{"compound": "(0 1 1) SrPtAuAl5 surface", "space_group": "Imm2, No. 44", "system": "outermost layer Al, subsurface Au", "method": "DFT-r2SCAN", "work function [eV]": 4.48}